Task: estimate the r2SCAN+SOC result for Sr2NF (strontium nitride fluoride) in R3m.
Answer: valence spin splitting 0.00 meV and conduction spin splitting 0.00 meV

Task: estimate the r2SCAN+SOC result for Nb2Rh2InBi in I-42d.
Answer: valence spin splitting 0.00 meV, valence spin splitting coefficient α 0.07 eV Å and conduction spin splitting 0.00 meV

Task: estimate the r2SCAN+SOC result for Rb3AuSi4 in Pmmn.
Answer: valence spin splitting 0.00 meV, valence spin splitting coefficient α 0.00 eV Å, conduction spin splitting 0.00 meV and conduction spin splitting coefficient α 0.00 eV Å

Q: What does r2SCAN+SOC give for CsCaBiCl6 in P312?
A: The valence spin splitting is 14 meV and the conduction spin splitting is 220 meV.